First-principles data

crystal	space group	theory	result
rhombohedral HgZnTeS	R3m	r2SCAN meta-GGA	volume of the conventional unit cell (hexagonal axes) 325.7 Å³; number of formula units Z 3
tetragonal ZrPd2Si3	I4/mmm	GGA-PBEsol	cell volume V 381.9 Å³; number of formula units Z 4
Ag3Te2	P-3m1	HSE06 hybrid DFT	unit cell volume (5 atoms) 124.1 Å³
Cu3Pt3Se8	R-3m	r2SCAN meta-GGA	cell volume (hexagonal axes) 885.4 Å³; number of formula units Z 3